DFT results

crystal; space group; functional; remark; result
SnMg₇; #187; GGA-PBEsol; doubtful; density of states within about 0.2 eV of the Fermi energy 0.453 states/eV per atom
IrRuO₄; #65; TPSS; -; density of states within about 0.2 eV of the Fermi energy 0.449 states/eV per atom
Cu₈Mo; #139; r²SCAN; doubtful: the cells may differ in a second way, such as a distortion that only some of them made, so their differences needn't come from the stated change; density of states within about 0.2 eV of the Fermi energy 0.453 states/eV per atom
GaPt₆Sc; #123; r²SCAN; -; "density of states within about 0.2 eV of the Fermi energy 0.626 states/eV per atom; Hill shear modulus 82.01 GPa; VRH Young's modulus 219.8 GPa; elastic tensor component C11 307.9 GPa; elastic tensor component C12 188.1 GPa; elastic tensor component C13 189.1 GPa"